We ran r2SCAN with spin–orbit coupling on Ni4Rh3Cu (space group I4/mmm) and found that its Ni orbital moment for magnetization along the c axis is 0.063 Bohr magnetons, its orbital magnetic moment of nickel with spins along the a axis is 0.053 Bohr magnetons and its orbital magnetic moment of copper with spins along the a axis is 0.005 Bohr magnetons.

We ran r2SCAN meta-GGA on Tb2GeB2O8 (space group Pbcn) and found that its mean Bader charge on terbium atoms is 2.27 e, its mean Bader charge on germanium atoms is 2.48 e, its mean Bader charge on boron atoms is 2.42 e and its mean Bader charge on oxygen atoms is -1.48 e.